DFT results

Crystal & Space group & Method & K0 [GPa] \\
\hline
Mg₂Al₂Se₄S & P3̄m1, trigonal & r2SCAN+rVV10 & 41 \\
YHg₂ & P6̄2m, hexagonal & PBEsol & 80 \\